Calculated properties

At the PBEsol level, orthorhombic CoB (Cmcm) shows a min. optical phonon freq. at Γ (imag. as negative) of 202.8 cm-1. At the PET-OMAD-S (machine-learned potential) level, tetragonal AgAu2AsS4 (I-42m) shows a min. optical phonon freq. at Γ (imag. as negative) of -26.68 cm-1. At the PBEsol level, trigonal CaScLi2Ga2 (P-3m1) (+1.5% equibiaxial strain in (0001)) shows a min. optical phonon freq. at Γ (imag. as negative) of 87.15 cm-1. At the PET-MAD-S 1.6 (machine-learned potential) level, cubic YCu4Al (F-43m) shows a min. optical phonon freq. at Γ (imag. as negative) of 115.9 cm-1. According to HSE06, InP (+5.4% shear deformation between [001] and [110]) has a min. optical phonon freq. at Γ (imag. as negative) of 294.0 cm-1. According to PBEsol, tetragonal AuAlTe2 (I-42d) (at the lattice parameters of AuGaTe2) has a min. optical phonon freq. at Γ (imag. as negative) of 22.99 cm-1. At the r2SCAN level, monoclinic Zn2Cd2SeTe3 (C2) shows a min. optical phonon freq. at Γ (imag. as negative) of 44.60 cm-1. According to PBEsol, monoclinic Mg2Zr3O8 (C2/m) has a min. optical phonon freq. at Γ (imag. as negative) of 94.98 cm-1, an average high-frequency dielectric constant of 4.077 and a mean long-wavelength refractive index of 2.019.